Computed values

Compound & Symmetry & Theory & Result \\
\hline
wurtzite BP & - & r2SCAN+rVV10 & unit-cell volume 46.52 Å³; number of atoms in the cell 4 \\
YBO2Se & Cmc21 & MACE-MPA-0+D3(BJ) (machine-learned potential) & volume of the unit cell (Z = 4) 380.7 Å³; volume per atom 19.04 Å³ \\
Sc$_3$AlN$_4$ & C2/m, #12 & DFT (r2SCAN) & unit-cell volume 171.4 Å³; number of formula units Z 2 \\
ZrNb$_3$C$_4$ & R$\bar{3}$m, #166 & PET-MAD-S 1.6 (machine-learned potential) & volume of the unit cell (hexagonal axes) 280.6 Å³; number of atoms in the cell 24 \\